Task: estimate the r²SCAN+rVV10 result for chalcopyrite LiInTe2.
Answer: bulk modulus B 28 GPa

Task: estimate the r²SCAN+rVV10 result for Ba2YInTe5 (Cmc21).
Answer: bulk modulus B 33 GPa

Q: What does r2SCAN meta-GGA give for tetragonal CaHfPd2 (P4/mmm, no. 123)?
A: The bulk modulus B is 88 GPa.

Q: What does r2SCAN meta-GGA give for SrCd2Ga2 (I4/mmm)?
A: The bulk modulus B is 53 GPa.

Task: estimate the r²SCAN+rVV10 result for C5H9NO6S (P-1).
Answer: bulk modulus B 17 GPa

Q: What does r2SCAN meta-GGA give for monoclinic Y2S3 (P21/m, no. 11)?
A: The bulk modulus B is 76 GPa.

Task: estimate the r2SCAN meta-GGA result for tetragonal Sr2Pd3AgSb4 (P-4m2, no. 115).
Answer: bulk modulus B 77 GPa

Q: What does r2SCAN meta-GGA give for LaY5Mg6 (Cmmm)?
A: The bulk modulus B is 40 GPa.